ordered CuSbSe₀.₂₅S₀.₇₅Te (Pm, monoclinic) | r²SCAN+D3(BJ) (remark: doubtful: it includes the strain energy of another functional's geometry) | energy of mixing from CuSbSeTe and CuSbSTe in the R-3m structure: 0.337 meV/atom